At the r2SCAN+rVV10 level, a random alloy of Cd0.75Pb0.25Se in P63mc (remark: The cell didn't keep the structure that is given, since its atoms moved up to 1.0 Å from their sites, so its values are those of a distorted form) shows a mean bond length dav(Cd–Se) of 2.65 Å and a mean bond length dav(Pb–Se) of 2.93 Å.
At the r2SCAN+U level, a random alloy of V2.25Ti0.75O5 in P-1 (remark: The cell didn't keep the structure that is given, since the atoms of one kind of site moved 0.08 Å together, so its values are those of a distorted form) shows a mean bond length dav(V–O) of 2.02 Å and a mean bond length dav(Ti–O) of 1.99 Å.